Ni3InGeSi (P-6m2, hexagonal), element: In by a learned potential, harmonic, at constant volume, without any electrons' part, on a structure that the potential relaxed and DFT didn't → lattice specific heat C_v at 298 K (harmonic phonons, ML potential) 137.4 J/(mol K)
Sc2Ge5 (Pmmn, orthorhombic) by PET-MAD, harmonic, at constant volume, on a structure that the potential relaxed and DFT didn't → lattice specific heat C_v at 298 K (harmonic phonons, ML potential) 165.2 J/(mol K)
SrCa2In2N4 (P21/m, monoclinic) by PET-OMat, harmonic, at constant volume, on a structure that the potential relaxed and DFT didn't → lattice specific heat C_v at 298 K (harmonic phonons, ML potential) 192.6 J/(mol K)
In2AlAsSe3 (Cm) by a learned potential, harmonic, at constant volume, without any electrons' part, on a structure that the potential relaxed and DFT didn't → lattice specific heat C_v at 298 K (harmonic phonons, ML potential) 162.4 J/(mol K)
Ca3Zn2O5 (Pbam) by PET-MAD, harmonic, at constant volume, on a structure that the potential relaxed and DFT didn't → lattice specific heat C_v at 298 K (harmonic phonons, ML potential) 207 J/(mol K)
PbS2 (R-3m, rhombohedral) by a learned potential, harmonic, at constant volume, without any electrons' part, on a structure that the potential relaxed and DFT didn't → lattice specific heat C_v at 298 K (harmonic phonons, ML potential) 69.6 J/(mol K)
Ga2RuOS2 (Pc, monoclinic) by PET-MAD, harmonic, at constant volume, on a structure that the potential relaxed and DFT didn't → lattice specific heat C_v at 298 K (harmonic phonons, ML potential) 129.0 J/(mol K)
WB6O12 (R-3) by a learned potential, harmonic, at constant volume, without any electrons' part, on a structure that the potential relaxed and DFT didn't → lattice specific heat C_v at 298 K (harmonic phonons, ML potential) 258 J/(mol K)